Calculated properties

Bi2HgO4 (C2/m)
functional: r2SCAN+D4
net magnetic moment: 0.00 μB per formula unit